Calculated properties

According to DFT (r2SCAN), Ni<sub>2</sub>VGe (#123) has a local magnetic moment on Ni of 0.58 Bohr magnetons, a local magnetic moment on V of 1.28 Bohr magnetons and a local magnetic moment on Ge of -0.03 Bohr magnetons.
At the r²SCAN+rVV10 level, C32H16Cl2N8Sn (P-1) shows an energy above the hull (EAH) of 215 meV/atom, an atomization energy per atom of 5.57 eV/atom, a ρ<sub>calc</sub> of 1.84 g/cm^3 and a DFT+SOC formation energy of -0.001 eV/atom.
At the DFT (r2SCAN) level, Y<sub>2</sub>InSn (#123) shows an ε<sub>1</sub> at 633 nm of 1.6 and an imaginary part of the dielectric constant at a wavelength of 633 nm of 19.
At the r²SCAN+rVV10 with HSE06 band edges level, Br on Se's site in Ba2AsSe3Br (Pnma) (site 8d at 0.21 0.0 0.42) shows a spectral width of the emission at T = 300 K (h⁺ capture, initial q = -1) of 0.37 eV.
According to DFT (r2SCAN), Hf<sub>2</sub>Ni<sub>2</sub>Al (#127) has a Fermi-level DOS including spin-orbit effects of 0.60 per eV per atom and a cohesive energy including spin-orbit coupling of 5.55 eV/atom.
At the HSE06 with spin–orbit coupling level, In0.4375Al0.4375Ga0.125Sb/GaSb on GaSb(001) shows a conduction band lineup (GaSb measured from In<sub>0.4375</sub>Al<sub>0.4375</sub>Ga<sub>0.125</sub>Sb) of -0.340 eV, a valence band lineup (In<sub>0.4375</sub>Al<sub>0.4375</sub>Ga<sub>0.125</sub>Sb measured from GaSb) of -0.062 eV, a calculated energy gap of In<sub>0.4375</sub>Al<sub>0.4375</sub>Ga<sub>0.125</sub>Sb of 0.991 eV and a calculated energy gap of GaSb of 0.589 eV.
According to DFT (r2SCAN), δ-Tm2S3 (P21/m) has a Tm–S nearest-neighbor distance of 2.59 Å.
At the DFT (r2SCAN) level, RuPtAg (#129) shows a calculated band-gap energy (incl. SOC) of 0.00 eV.